Calculated properties

With r2SCAN, we obtain for InZn4La2Si3 (P-4m2) a bare intraband plasma frequency ħω_p of 3.93 eV, a smallest principal Drude plasma energy ħω_p of 2.64 eV, a lowest-energy plasmon of 13.66 eV, a solar absorptance α_s (opaque) of 40 %, a VLT (10 nm film) of 18 % and a hyperbolic bandwidth of 0.00 eV.
Calculations on ZnAuZr4C2 (P-6m2) with r2SCAN yield a bare intraband plasma frequency ħω_p of 3.23 eV, a smallest principal Drude plasma energy ħω_p of 2.02 eV, a lowest-energy plasmon of 14.63 eV, a solar absorptance α_s (opaque) of 46 %, a VLT (10 nm film) of 43 % and a hyperbolic bandwidth of 0.00 eV.